According to r2SCAN meta-GGA, MgB2C2 (space group Pnnm) has a size of the B NMR quadrupolar coupling C_Q of 3.13 MHz, a highest nuclear quadrupole resonance frequency of boron of 1.57 MHz, a principal EFG component V_zz at the C site of 2.37 ×10²¹ V/m² and a C quadrupolar asymmetry parameter η_Q of 0.05.